First-principles data

Within r2SCAN meta-GGA, Ca2In (Pnma) is found to have a states at the Fermi level per eV per atom of its element (Ca 3d) of 0.44, a states at the Fermi level per eV per atom of its element (In 5s) of 0.006 and a states at the Fermi level per eV per atom of its element (In 5p) of 0.97.
Within r2SCAN meta-GGA, Co3Rh2Pt2 (C2/m) is found to have a states at the Fermi level per eV per atom of its element (Co 3d) of 1.01, a states at the Fermi level per eV per atom of its element (Rh 4d) of 1.05 and a states at the Fermi level per eV per atom of its element (Pt 5d) of 0.48.